First-principles data

Within r2SCAN, La3RhAuO (P21/m, #11) is found to have a density of states at the Fermi level of 0.55 per eV per atom. Within r2SCAN, ordered In0.0625Ga0.875Al0.0625 (Amm2, #38) is found to have a density of states at the Fermi level of 0.35 per eV per atom. Within r2SCAN, YCo3 (Cmcm, #63) is found to have a density of states at the Fermi level of 0.65 per eV per atom. Li3PaPu2S6 (C2/m, #12) was studied in r2SCAN, where its density of states at the Fermi level equals 0.51 per eV per atom.